Simulation summary

Calculations on P3ScZn3 (P6_3/mmc, no. 194) with r²SCAN+SOC (remark: The undoped crystal's own electrons and holes change the coefficient by 10 μV/K or more up to 10¹⁹ per cm³ at 600 K and up to 10²⁰ at 900 K, and the second set's often at heavier doping and lower temperature too. Those values hang on the gap, and on giving electrons and holes the same relaxation time. r2SCAN usually makes a gap too narrow) yield a undoped conductivity over relaxation time (a, 300 K) of 0.014 ×10¹⁸ per Ω m s, a undoped conductivity over relaxation time (a, 600 K) of 0.76 ×10¹⁸ per Ω m s and a undoped conductivity over relaxation time (a, 900 K) of 3.4 ×10¹⁸ per Ω m s.
With r²SCAN+SOC, we obtain for GaAlP2 (P-4m2) a undoped conductivity over relaxation time (a, 900 K) of 0.00012 ×10¹⁸ per Ω m s and a undoped conductivity over relaxation time (c, 900 K) of 0.00013 ×10¹⁸ per Ω m s.
Calculations on Au2MgO4Pt (P2/m, no. 10) with r²SCAN+SOC (remark: The undoped crystal's own electrons and holes change the coefficient by 10 μV/K or more up to 10¹⁹ per cm³ at 300 K, up to 10¹⁹ at 600 K and up to 10²⁰ at 900 K, and the second set's often at heavier doping and lower temperature too. Those values hang on the gap, and on giving electrons and holes the same relaxation time. r2SCAN usually makes a gap too narrow. HSE06 gives these bands a gap of 0.75 eV) yield a undoped conductivity over relaxation time (third, 300 K) of 0.10 ×10¹⁸ per Ω m s, a undoped conductivity over relaxation time (third, 600 K) of 0.75 ×10¹⁸ per Ω m s and a undoped conductivity over relaxation time (third, 900 K) of 1.9 ×10¹⁸ per Ω m s.
Calculations on BaAu2SnSe3S (P1) with HSE06+SOC yield a undoped conductivity over relaxation time (600 K) of 1.2e-05 ×10¹⁸ per Ω m s and a undoped conductivity over relaxation time (900 K) of 0.0015 ×10¹⁸ per Ω m s.
Calculations on As2La (P2_1/c, no. 14) with HSE06+SOC yield a undoped conductivity over relaxation time (300 K) of 0.0016 ×10¹⁸ per Ω m s, a undoped conductivity over relaxation time (600 K) of 0.16 ×10¹⁸ per Ω m s and a undoped conductivity over relaxation time (900 K) of 0.96 ×10¹⁸ per Ω m s.
Calculations on AgCuO4Sr2 (P4/mmm, no. 123) with r²SCAN+SOC (remark: The undoped crystal's own electrons and holes change the coefficient by 10 μV/K or more up to 10²¹ per cm³ at 300 K, up to 10²¹ at 600 K and up to 10²¹ at 900 K, and the second set's often at heavier doping and lower temperature too. Those values hang on the overlap, and on giving electrons and holes the same relaxation time. r2SCAN can close a real gap. HSE06 gives these bands no gap) yield a undoped conductivity over relaxation time (a, 300 K) of 300 ×10¹⁸ per Ω m s, a undoped conductivity over relaxation time (a, 600 K) of 300 ×10¹⁸ per Ω m s, a undoped conductivity over relaxation time (a, 900 K) of 300 ×10¹⁸ per Ω m s, a undoped conductivity over relaxation time (c, 300 K) of 8.8 ×10¹⁸ per Ω m s, a undoped conductivity over relaxation time (c, 600 K) of 8.4 ×10¹⁸ per Ω m s and a undoped conductivity over relaxation time (c, 900 K) of 8.0 ×10¹⁸ per Ω m s.
With HSE06+SOC, we obtain for Hf2Ni2AlSb (I-42d) a undoped conductivity over relaxation time (300 K) of 2.4e-05 ×10¹⁸ per Ω m s, a undoped conductivity over relaxation time (600 K) of 0.031 ×10¹⁸ per Ω m s and a undoped conductivity over relaxation time (900 K) of 0.45 ×10¹⁸ per Ω m s.